First-principles data

tetragonal MoRh2O6 (P4_2/mnm), valence-band holes
functional: HSE06 + spin-orbit coupling
Seebeck coefficient α for a doping density of 1e+18/cm³ at 300 K: 708 μV K⁻¹
Seebeck coefficient α for a doping density of 1e+19/cm³ at 300 K: 510 μV K⁻¹
Seebeck coefficient α for a doping density of 1e+20/cm³ at 300 K: 315 μV K⁻¹
Seebeck coefficient α for a doping density of 1e+21/cm³ at 300 K: 141 μV K⁻¹

YAgS2 (P3m1), holes
functional: HSE06 + spin-orbit coupling
Seebeck coefficient α for a doping density of 1e+18/cm³ at 300 K: 636 μV K⁻¹
Seebeck coefficient α for a doping density of 1e+19/cm³ at 300 K: 438 μV K⁻¹
Seebeck coefficient α for a doping density of 1e+20/cm³ at 300 K: 241 μV K⁻¹
Seebeck coefficient α for a doping density of 1e+21/cm³ at 300 K: 74 μV K⁻¹

rhombohedral PtPbF6 (R-3m), CB electrons
functional: r²SCAN + spin-orbit coupling
Seebeck coefficient α for a doping density of 1e+18/cm³ at 300 K: -448 μV K⁻¹
Seebeck coefficient α for a doping density of 1e+19/cm³ at 300 K: -255 μV K⁻¹
Seebeck coefficient α for a doping density of 1e+20/cm³ at 300 K: -100 μV K⁻¹
Seebeck coefficient α for a doping density of 1e+21/cm³ at 300 K: -45 μV K⁻¹

monoclinic V3CsO8 (P2_1/m), CB electrons
functional: r²SCAN + spin-orbit coupling
Seebeck coefficient α for a doping density of 1e+18/cm³ at 300 K: -645 μV K⁻¹
Seebeck coefficient α for a doping density of 1e+19/cm³ at 300 K: -447 μV K⁻¹
Seebeck coefficient α for a doping density of 1e+20/cm³ at 300 K: -249 μV K⁻¹
Seebeck coefficient α for a doping density of 1e+21/cm³ at 300 K: -69 μV K⁻¹

ZnGa2Te3Se (P1), electrons
functional: r²SCAN + spin-orbit coupling
Seebeck coefficient α for a doping density of 1e+18/cm³ at 300 K: -312 μV K⁻¹
Seebeck coefficient α for a doping density of 1e+19/cm³ at 300 K: -135 μV K⁻¹
Seebeck coefficient α for a doping density of 1e+20/cm³ at 300 K: -67 μV K⁻¹
Seebeck coefficient α for a doping density of 1e+21/cm³ at 300 K: -37 μV K⁻¹

monoclinic YLa5N6 (C2/m), CB electrons
functional: r²SCAN + spin-orbit coupling
remark: The undoped crystal's own electrons and holes change the coefficient by 10 μV/K or more up to 10¹⁸ per cm³ at 300 K, up to 10¹⁹ at 600 K and up to 10²⁰ at 900 K, and the second set's often at heavier doping and lower temperature too. Those values hang on the gap, and on giving electrons and holes the same relaxation time. r2SCAN usually makes a gap too narrow. HSE06 gives these bands a gap of 0.74 eV
Seebeck coefficient α for a doping density of 1e+18/cm³ at 300 K: -423 μV K⁻¹
Seebeck coefficient α for a doping density of 1e+19/cm³ at 300 K: -251 μV K⁻¹
Seebeck coefficient α for a doping density of 1e+20/cm³ at 300 K: -94 μV K⁻¹
Seebeck coefficient α for a doping density of 1e+21/cm³ at 300 K: -24 μV K⁻¹

hexagonal Li2O2 (P-62m), CB electrons
functional: r²SCAN + spin-orbit coupling
Seebeck coefficient α for a doping density of 1e+18/cm³ at 300 K: -660 μV K⁻¹
Seebeck coefficient α for a doping density of 1e+19/cm³ at 300 K: -462 μV K⁻¹
Seebeck coefficient α for a doping density of 1e+20/cm³ at 300 K: -271 μV K⁻¹
Seebeck coefficient α for a doping density of 1e+21/cm³ at 300 K: -113 μV K⁻¹

Y2RhSbO7 (Imma), holes
functional: HSE06 + spin-orbit coupling
Seebeck coefficient α for a doping density of 1e+18/cm³ at 300 K: 555 μV K⁻¹
Seebeck coefficient α for a doping density of 1e+19/cm³ at 300 K: 358 μV K⁻¹
Seebeck coefficient α for a doping density of 1e+20/cm³ at 300 K: 173 μV K⁻¹
Seebeck coefficient α for a doping density of 1e+21/cm³ at 300 K: 50 μV K⁻¹

rhombohedral InBiSe3 (R3m), CB electrons
functional: HSE06 + spin-orbit coupling
Seebeck coefficient α for a doping density of 1e+18/cm³ at 300 K: -330 μV K⁻¹
Seebeck coefficient α for a doping density of 1e+19/cm³ at 300 K: -146 μV K⁻¹
Seebeck coefficient α for a doping density of 1e+20/cm³ at 300 K: -47 μV K⁻¹

TlC3H2Se (P-1), electrons
functional: HSE06 + spin-orbit coupling
Seebeck coefficient α for a doping density of 1e+18/cm³ at 300 K: -443 μV K⁻¹
Seebeck coefficient α for a doping density of 1e+19/cm³ at 300 K: -253 μV K⁻¹
Seebeck coefficient α for a doping density of 1e+20/cm³ at 300 K: -116 μV K⁻¹
Seebeck coefficient α for a doping density of 1e+21/cm³ at 300 K: -57 μV K⁻¹

ilmenite-type LiNbO3 (R-3), holes
functional: HSE06 + spin-orbit coupling
Seebeck coefficient α for a doping density of 1e+18/cm³ at 300 K: 746 μV K⁻¹
Seebeck coefficient α for a doping density of 1e+19/cm³ at 300 K: 548 μV K⁻¹
Seebeck coefficient α for a doping density of 1e+20/cm³ at 300 K: 351 μV K⁻¹
Seebeck coefficient α for a doping density of 1e+21/cm³ at 300 K: 164 μV K⁻¹

Li2Ga2GeS6 (Fdd2), electrons
functional: HSE06 + spin-orbit coupling
Seebeck coefficient α for a doping density of 1e+18/cm³ at 300 K: -602 μV K⁻¹
Seebeck coefficient α for a doping density of 1e+19/cm³ at 300 K: -405 μV K⁻¹
Seebeck coefficient α for a doping density of 1e+20/cm³ at 300 K: -218 μV K⁻¹
Seebeck coefficient α for a doping density of 1e+21/cm³ at 300 K: -58 μV K⁻¹

monoclinic InZnGeAs3 (Cm), CB electrons
functional: HSE06 + spin-orbit coupling
Seebeck coefficient α for a doping density of 1e+18/cm³ at 300 K: -127 μV K⁻¹
Seebeck coefficient α for a doping density of 1e+19/cm³ at 300 K: -101 μV K⁻¹
Seebeck coefficient α for a doping density of 1e+20/cm³ at 300 K: -55 μV K⁻¹

monoclinic AlBiBaS4 (P2_1/m), valence-band holes
functional: r²SCAN + spin-orbit coupling
Seebeck coefficient α for a doping density of 1e+18/cm³ at 300 K: 622 μV K⁻¹
Seebeck coefficient α for a doping density of 1e+19/cm³ at 300 K: 424 μV K⁻¹
Seebeck coefficient α for a doping density of 1e+20/cm³ at 300 K: 229 μV K⁻¹
Seebeck coefficient α for a doping density of 1e+21/cm³ at 300 K: 57 μV K⁻¹

tetragonal ordered Mg0.8Cd0.2S (I-4m2), valence-band holes
functional: HSE06 + spin-orbit coupling
Seebeck coefficient α for a doping density of 1e+18/cm³ at 300 K: 660 μV K⁻¹
Seebeck coefficient α for a doping density of 1e+19/cm³ at 300 K: 462 μV K⁻¹
Seebeck coefficient α for a doping density of 1e+20/cm³ at 300 K: 270 μV K⁻¹
Seebeck coefficient α for a doping density of 1e+21/cm³ at 300 K: 92 μV K⁻¹

monoclinic Hf3Ba2O8 (C2/m), CB electrons
functional: HSE06 + spin-orbit coupling
Seebeck coefficient α for a doping density of 1e+18/cm³ at 300 K: -467 μV K⁻¹
Seebeck coefficient α for a doping density of 1e+19/cm³ at 300 K: -274 μV K⁻¹
Seebeck coefficient α for a doping density of 1e+20/cm³ at 300 K: -126 μV K⁻¹
Seebeck coefficient α for a doping density of 1e+21/cm³ at 300 K: -56 μV K⁻¹

rhombohedral SnTe, valence-band holes
functional: HSE06 + spin-orbit coupling
Seebeck coefficient α for a doping density of 1e+20/cm³ at 300 K: 69 μV K⁻¹
Seebeck coefficient α for a doping density of 1e+21/cm³ at 300 K: 37 μV K⁻¹

monoclinic InSbS (Cm), CB electrons
functional: HSE06 + spin-orbit coupling
Seebeck coefficient α for a doping density of 1e+18/cm³ at 300 K: -332 μV K⁻¹
Seebeck coefficient α for a doping density of 1e+19/cm³ at 300 K: -164 μV K⁻¹
Seebeck coefficient α for a doping density of 1e+20/cm³ at 300 K: -65 μV K⁻¹

monoclinic CdPbOCl2 (P2_1/c), CB electrons
functional: HSE06 + spin-orbit coupling
Seebeck coefficient α for a doping density of 1e+18/cm³ at 300 K: -529 μV K⁻¹
Seebeck coefficient α for a doping density of 1e+19/cm³ at 300 K: -333 μV K⁻¹
Seebeck coefficient α for a doping density of 1e+20/cm³ at 300 K: -159 μV K⁻¹
Seebeck coefficient α for a doping density of 1e+21/cm³ at 300 K: -67 μV K⁻¹

hexagonal ZrSrSi3O9 (P-6c2), CB electrons
functional: HSE06 + spin-orbit coupling
Seebeck coefficient α for a doping density of 1e+18/cm³ at 300 K: -441 μV K⁻¹
Seebeck coefficient α for a doping density of 1e+19/cm³ at 300 K: -248 μV K⁻¹
Seebeck coefficient α for a doping density of 1e+20/cm³ at 300 K: -89 μV K⁻¹
Seebeck coefficient α for a doping density of 1e+21/cm³ at 300 K: -73 μV K⁻¹

orthorhombic ZrTe5 (Cmcm), valence-band holes
functional: HSE06 + spin-orbit coupling
Seebeck coefficient α for a doping density of 1e+19/cm³ at 300 K: 154 μV K⁻¹
Seebeck coefficient α for a doping density of 1e+20/cm³ at 300 K: 84 μV K⁻¹

cubic PtTiSi (F-43m), CB electrons
functional: r²SCAN + spin-orbit coupling
remark: The undoped crystal's own electrons and holes change the coefficient by 10 μV/K or more up to 10¹⁸ per cm³ at 900 K, and the second set's often at heavier doping and lower temperature too. Those values hang on the gap, and on giving electrons and holes the same relaxation time. HSE06 gives these bands a gap of 1.55 eV
Seebeck coefficient α for a doping density of 1e+18/cm³ at 300 K: -526 μV K⁻¹
Seebeck coefficient α for a doping density of 1e+19/cm³ at 300 K: -329 μV K⁻¹
Seebeck coefficient α for a doping density of 1e+20/cm³ at 300 K: -150 μV K⁻¹
Seebeck coefficient α for a doping density of 1e+21/cm³ at 300 K: -40 μV K⁻¹

hexagonal NdCsO2 (P6_3/mmc), CB electrons
functional: r²SCAN + spin-orbit coupling
Seebeck coefficient α for a doping density of 1e+18/cm³ at 300 K: -519 μV K⁻¹
Seebeck coefficient α for a doping density of 1e+19/cm³ at 300 K: -322 μV K⁻¹
Seebeck coefficient α for a doping density of 1e+20/cm³ at 300 K: -143 μV K⁻¹
Seebeck coefficient α for a doping density of 1e+21/cm³ at 300 K: -35 μV K⁻¹

SnNbF7 (P21/m), electrons
functional: r²SCAN + spin-orbit coupling
remark: The electrons are so heavy that they may hop rather than move in bands, which the calculation assumes
Seebeck coefficient α for a doping density of 1e+18/cm³ at 300 K: -755 μV K⁻¹
Seebeck coefficient α for a doping density of 1e+19/cm³ at 300 K: -557 μV K⁻¹
Seebeck coefficient α for a doping density of 1e+20/cm³ at 300 K: -360 μV K⁻¹
Seebeck coefficient α for a doping density of 1e+21/cm³ at 300 K: -174 μV K⁻¹